rhombohedral MoAg3O3F3 (R3) | r2SCAN meta-GGA (remark: signs depend on the cell's orientation) | r33 6.87 pm/V | r22 2.62 pm/V | r13 1.70 pm/V | r51 -1.17 pm/V | r41 1.09 pm/V | r11 0.25 pm/V
triclinic MoNb2O8 (P1) | r2SCAN meta-GGA (remark: signs depend on the cell's orientation) | r11 6.24 pm/V | r53 5.45 pm/V | r43 4.12 pm/V | r22 3.84 pm/V | r32 1.25 pm/V | r31 1.13 pm/V
tetragonal In5AgTe8 (P-42m) | r2SCAN and r2SCAN+rVV10 (remark: signs depend on the cell's orientation) | r41 7.22 pm/V | r63 6.75 pm/V
monoclinic AlBaBO4 (Cm) | r2SCAN meta-GGA (remark: signs depend on the cell's orientation) | r62 -4.46 pm/V | r42 -3.66 pm/V | r33 3.65 pm/V | r11 3.11 pm/V | r21 -2.63 pm/V | r23 -2.32 pm/V